* Ca3WO6 (P21/c), (10-1) surface: r2SCAN surface energy 1.15 J m-2
* orthorhombic C3 V4 (201) surface (Cmmm): PBEsol surface energy 2.00 J m-2
* orthorhombic Cd1 Te1 (110) surface (Pbca), 9.0 Å film: PBEsol surface energy 0.31 J m-2
* trigonal Ca7 Mn8 O48 Te8 Zn1 (10-11) surface (P312): r2SCAN+U (remark: may be polar) surface energy 1.12 J m-2